DFT results

DFT (r2SCAN) predicts that As6Mn4Rh2Sr3 (I4/mmm) has a net magnetic moment of 0.00 μB per formula unit. r2SCAN+rVV10 predicts that AsEuO4 (I41/a) (remark: the magnetic order is undecided) has a net magnetic moment of 0.00 μB per formula unit. vdW-DF2 predicts that BaO6RuSrTi (P4mm) (remark: doubtful) has a net magnetic moment of 0.38 μB per formula unit. DFT (r2SCAN) predicts that Bi2IrLu5 (I4/mcm) has a net magnetic moment of 0.00 μB per formula unit. r2SCAN+U gives O13U5 (Pbam) a net magnetic moment of 0.00 μB per formula unit. DFT (r2SCAN) gives CuGe4Zr2 (Cmcm) a net magnetic moment of 0.00 μB per formula unit. DFT-PBEsol predicts that CoFe2Ni (P-6m2) (remark: doubtful; another spin order may be lower) has a net magnetic moment of 6.27 μB per formula unit. DFT-PBE predicts that TaRuOs (Pnma) has a net magnetic moment of 0.00 μB per formula unit.